First-principles data

crystal & space group & theory & remark & result \\
\hline
calcite-type ScBO$_{3}$ & - & r2SCAN & - & unit cell volume (hexagonal axes) 300.3 Å³; number of formula units Z 6; volume per atom 10.01 Å³ \\
Ca$_{2}$NiPt$_{4}$Ga$_{3}$ & No. 115 & r2SCAN & - & conventional cell volume (Z = 1) 180.3 Å³ \\
Zr$_{12}$Ni$_{13}$Si$_{11}$ & No. 6 & r2SCAN & - & cell volume (36 atoms) 533.2 Å³ \\
L21 TiFe$_{2}$Sn & - & HSEsol & - & conventional cell volume 206.8 Å³; number of atoms in the cell 16 \\
trigonal Se & P3121 & PBEsol & doubtful: it relaxed to a cell whose proportions differ from the given one's by over 8% & conventional cell volume (3 atoms) 72.00 Å³ \\
MnPtF$_{6}$ & No. 148 & r2SCAN & - & unit cell volume (hexagonal axes, Z = 3) 318.5 Å³ \\
CaAu$_{2}$Bi & No. 225 & r2SCAN & - & volume of the unit cell 369.3 Å³; number of formula units Z 4 \\
In$_{4}$SnBi$_{2}$Te & No. 99 & r2SCAN+rVV10 & - & conventional cell volume 237.9 Å³; number of atoms in the cell 8 \\